Simulation summary

PBEsol+SOC gives Ni5Mn2Sb [I4/mmm, tetragonal] a net magnetic moment per f.u. of 0.00 Bohr magnetons.

HSEsol gives Li2Cd4BeSe6 [I-4, tetragonal] a net magnetic moment per f.u. of 0.00 Bohr magnetons.

N12 predicts that Ca2FeO3 [P-3m1, trigonal] has a net magnetic moment per f.u. of 4.00 Bohr magnetons.

DFT-r2SCAN predicts that Mg2PtIn2 [P4/mmm, tetragonal] has a net magnetic moment per f.u. of 0.00 Bohr magnetons.

DFT-r2SCAN predicts that MoPF [P-6m2, hexagonal] has a net magnetic moment per f.u. of 0.19 Bohr magnetons.

DFT-r2SCAN predicts that Tb3Fe2N5 [Immm, orthorhombic] (remark: 4f moments left out) has a net magnetic moment per f.u. of 0.00 Bohr magnetons.

DFT-HSE06 predicts that MnAl2 [P4/mmm, tetragonal] (remark: other calculations of this phase find no net moment) has a net magnetic moment per f.u. of 3.02 Bohr magnetons.

DFT-r2SCAN predicts that Nb8Ni2PdSb4 [I-42m, tetragonal] has a net magnetic moment per f.u. of 0.00 Bohr magnetons.

DFT-PBEsol predicts that LaAu2In2 [I4/mmm, tetragonal] has a net magnetic moment per f.u. of 0.00 Bohr magnetons.

DFT-PBE predicts that AgBiSCl2 [Cmcm, orthorhombic] has a net magnetic moment per f.u. of 0.00 Bohr magnetons.

r2SCAN+rVV10 predicts that La4O5Se2 [C2/m] has a net magnetic moment per f.u. of 0.00 Bohr magnetons.

r2SCAN+rVV10 gives Y8GaGe3Te4 [R-3m] a net magnetic moment per f.u. of 0.37 Bohr magnetons.

PBE+U gives TlNiHfF7 [Cmcm, orthorhombic] (remark: another spin order may be lower) a net magnetic moment per f.u. of 2.0 Bohr magnetons.

r2SCAN+rVV10 predicts that K3Au3As2 [R-3m, rhombohedral] has a net magnetic moment per f.u. of 0.00 Bohr magnetons.

DFT-r2SCAN gives AgMg7V8O16 [P-1, triclinic] a net magnetic moment per f.u. of 0.00 Bohr magnetons.

DFT-PBEsol gives ZrNbMn2 [P4/mmm, tetragonal] a net magnetic moment per f.u. of 0.37 Bohr magnetons.